Calculated properties

compound, space group, system, method, average Mg–Se bond length [angstrom], average Mg–S bond length [angstrom]
MgSe₀.₈₈₉S₀.₁₁₁, "F-43m, cubic", substitutionally disordered alloy, r2SCAN+rVV10, 2.56, 2.47